DFT results

DFT-r2SCAN predicts that Y4SiPS2 in P2/m has a real dielectric function ε_1(633 nm) of 4.8 and an imaginary part of the dielectric function at 633 nm of 7.9.